Calculated properties

tin selenohypodiphosphate (P2₁/c, no. 14), Sb_Se, site 4e at 0.29 0.7 0.96, in the growth that favours it most by r2SCAN+rVV10 with HSE06 band edges (remark: further charges may be stable) -> defect formation energy at mid-gap 1.29 eV
RaAc₂ZnS₅ (radium actinium zinc sulfide) (I4/mcm, no. 140) by r2SCAN+rVV10 -> average QTAIM charge of Ra 1.56 e, average QTAIM charge of Zn 0.93 e, average QTAIM charge of Ac 2.05 e, average QTAIM charge of S -1.32 e
CsRbCd₂Sb₂ (cesium rubidium cadmium antimonide) (P3̄m1, no. 164) by DFT-r2SCAN -> non-SOC r2SCAN band gap 0.50 eV
Ti3Ni4As4 (I-42m) by DFT-r2SCAN -> effective mass of electrons in the (001) plane 2.1 m0, me*[001] 1.0 m0
BaCa2PdO5 (Immm) by DFT-r2SCAN -> 44 component of the elastic stiffness tensor in Voigt notation 69.2 GPa, 55 component of the elastic stiffness tensor in Voigt notation 75.0 GPa, 66 component of the elastic stiffness tensor in Voigt notation 41.1 GPa
La3Co2Ga3 (C2/m), (100) surface, ending in Ga over La by DFT-r2SCAN -> work function 3.00 eV
Ba₂N₂H (C2/c, no. 15), -2% biaxial strain in the (001) plane by r2SCAN+SOC -> density of electronic states g(E) within roughly 0.2 eV on either side of the Fermi level 0.350 states/eV per atom, strain energy per atom 2.623 meV/atom, average in-plane stress (tensile positive) -1.138 GPa
intermetallic LiTaRuPb (F4̄3m, no. 216) by PET-OMat-S (machine-learned potential) -> lowest Γ-point phonon frequency excluding acoustic modes (imaginary reported as negative) 125.8 cm⁻¹
cubic ZnS (110)/CuAlSe₂ (110) interface by DFT-HSE06 (remark: this method missed its lab check) -> CBO (ZnS − CuAlSe₂) -0.03 eV
NiAuS₂ (nickel gold sulfide) (R3̄m, no. 166) by DFT-r2SCAN -> magnetization M 0.00 μB/atom
AcMo(PO₄)₂ (P3̄, no. 147) by r2SCAN+U -> Js 0.22 T
U2PtAl3 (P63/mmc) by DFT-r2SCAN -> average QTAIM charge of U 0.63 e, average QTAIM charge of Pt -3.20 e, average QTAIM charge of Al 0.65 e
intermetallic Sc₂NiRh (Fm3̄m, no. 225) by DFT-r2SCAN -> σ_abs/V for a small spherical nanoparticle in water at λ = 400–700 nm 21 μm²/μm³, σ_abs/V for a small spherical nanoparticle in water at λ = 700–1350 nm 8.1 μm²/μm³
In₂TeS (Pmn2₁, no. 31), +2.4% uniaxial strain along [001], other dimensions held by DFT-PBEsol -> strain energy per atom 5.082 meV/atom, stress along the uniaxial loading direction (positive for tension) 2.357 GPa
PbSn2ZnTe4 (C2/m) by DFT-r2SCAN -> Pb-site bond length averaged over the 6 nearest neighbours 3.209 angstrom
Ca₂Ni₃ZnGe₄ (calcium nickel zinc germanide) (P4̄m2, no. 115) by DFT-r2SCAN -> per-atom electron population of the occupied Ge(4p) states 3.4, occupied Ge 4p band centre relative to EF -3.16 eV